First-principles data

1. Mo(111)/B(101̄1), coincidence cell 2: r2SCAN+rVV10 shortest nearest-neighbor distance across the interface 2.12 Å, interface dipole -0.307 eV
2. CuPtPd₂ (Cmmm): r2SCAN unscreened Drude plasma energy 6.81 eV, minimum unscreened plasma energy over polarizations 6.31 eV, LSPR quality factor −ε′/ε″ (λ = 633 nm) 0.93, solar energy absorption of an opaque layer 23 %, daylight transmittance of a 10 nm film 24 %, spectral width of the indefinite-permittivity range 0.00 eV
3. CrCaP₄O₁₂ (C2/c): r2SCAN+U shifted to the HSE06 gap direct absorption edge (α = 1 μm⁻¹) 4.07 eV, calculated E_onset − E_g 0.04 eV, direct absorption edge (α = 10 μm⁻¹) 8.29 eV, coefficient of direct absorption for 589 nm light 0.00 per μm, ideal solar cell efficiency for a 0.5 μm thick absorber with direct absorption only 0.0 %
4. BiLaCs₂Se₄ (P2/m): r2SCAN+rVV10 calculated energy band gap 2.02 eV
5. BiPbTlCl₆ (P3̄1c): r2SCAN+rVV10 6s-projected electron count per Tl site in the occupied bands 2.0, normalized first moment of the occupied Tl 6s projected density of states about the VBM -3.11 eV, 6p-projected electron count per Tl site in the occupied bands 0.7, 6s-projected electron count per Pb site in the occupied bands 2.0, normalized first moment of the occupied Pb 6s projected density of states about the VBM -6.21 eV, 6p-projected electron count per Pb site in the occupied bands 1.2
6. C15 Ir₂Y (Fd3̄m): r2SCAN ħω_p 2.6 eV, rms Fermi velocity √⟨v_F²⟩ 0.30 ×10⁶ m/s, ħω_ln 11 meV, λ-weighted rms phonon frequency √⟨ω²⟩ 13 meV, electron-phonon coupling constant λ times mean square phonon energy 59 meV², median phonon energy weighted by α²F(ω)/ω 11 meV
7. Zn₃MgSe₂Te₂ (P3m1): SevenNet-0 (machine-learned potential) lowest zone-center optical phonon frequency (negative if imaginary) 32.51 1/cm
8. GeSe₂ (Fdd2): r2SCAN+rVV10 and r2SCAN ν of the strongest IR band 250 1/cm, infrared intensity I_IR of the strongest IR-active phonon 159 km/mol, sum of infrared (IR) band intensities 461 km/mol, highest polar LO phonon frequency 328 1/cm